{"compound": "KHI2", "space_group": "R-3m", "method": "DFT (r2SCAN)", "enthalpy of formation [eV per atom]": -0.94}
{"compound": "W6RuC7", "space_group": "R3m", "method": "DFT (r2SCAN)", "enthalpy of formation [eV per atom]": 0.04}
{"compound": "In8Pb2AsP3", "space_group": "Pm", "method": "DFT (r2SCAN)", "enthalpy of formation [eV per atom]": -0.12}
{"compound": "Ti3Si0.5Ge0.5C2", "space_group": "P6_3/mmc", "system": "disordered solid solution", "method": "DFT (r2SCAN)", "enthalpy of formation [eV per atom]": -0.94}
{"compound": "triclinic NbS3", "method": "rev-vdW-DF2", "enthalpy of formation [eV per atom]": -0.97}
{"compound": "C9H7CrO3", "space_group": "P-1", "method": "r²SCAN+rVV10", "enthalpy of formation [eV per atom]": -0.28}
{"compound": "TlPaO3", "space_group": "Pm-3m", "method": "HSEsol", "enthalpy of formation [eV per atom]": -2.86}
{"compound": "La3Y5Se8", "space_group": "R-3m", "method": "r²SCAN+rVV10", "enthalpy of formation [eV per atom]": -2.12}
{"compound": "TiPd6Al5", "space_group": "Immm", "method": "DFT (r2SCAN)", "enthalpy of formation [eV per atom]": -0.83}
{"compound": "calcite-type CdCO3", "method": "hybrid DFT (HSE06)", "enthalpy of formation [eV per atom]": -1.42, "expt.": "formation enthalpy = -178.2 kcal/mol (298 K)"}
{"compound": "Sr2MgMn2As2O2", "space_group": "I4/mmm", "method": "DFT (r2SCAN)", "enthalpy of formation [eV per atom]": -1.85}
{"compound": "Ba3FeMoO7", "space_group": "I4mm", "method": "r²SCAN+U", "enthalpy of formation [eV per atom]": -2.61}
{"compound": "Cu2Ge2Te3", "space_group": "C2221", "method": "r²SCAN+rVV10", "enthalpy of formation [eV per atom]": -0.05}
{"compound": "CaHfPt2Al", "space_group": "I-4m2", "method": "DFT (LDA)", "remark": "doubtful: it includes the strain energy of another functional's geometry", "enthalpy of formation [eV per atom]": -0.92}
{"compound": "Na3Li29Cu10Al22", "space_group": "I-43m", "method": "DFT (r2SCAN)", "enthalpy of formation [eV per atom]": -0.14}
{"compound": "LaPdCuZn", "space_group": "R3m", "method": "MS1", "enthalpy of formation [eV per atom]": -0.51}
{"compound": "Sr2Pt12Ge7", "space_group": "P-6", "method": "DFT (r2SCAN)", "enthalpy of formation [eV per atom]": -0.61}
{"compound": "TaNbPd6", "space_group": "P2_1/m", "system": "superlattice, 2/2 stacking", "method": "MACE-MPA-0 (machine-learned potential)", "enthalpy of formation [eV per atom]": -0.45}
{"compound": "Li6Zn2In4Ga8Se12S5", "space_group": "P3m1", "method": "r²SCAN+rVV10", "enthalpy of formation [eV per atom]": -0.87}
{"compound": "Nb6Zn7", "space_group": "R-3m", "method": "DFT (PBEsol)", "enthalpy of formation [eV per atom]": -0.17}
{"compound": "C12H12O3", "space_group": "P-1", "method": "r²SCAN+rVV10", "enthalpy of formation [eV per atom]": -0.23}
{"compound": "GdSn22SbO48", "space_group": "Cmm2", "method": "DFT (r2SCAN)", "enthalpy of formation [eV per atom]": -1.91}
{"compound": "IrInSb", "space_group": "F-43m", "method": "DFT (r2SCAN)", "enthalpy of formation [eV per atom]": -0.27}
{"compound": "KH2F4", "space_group": "P-1", "method": "r²SCAN+rVV10", "enthalpy of formation [eV per atom]": -1.88}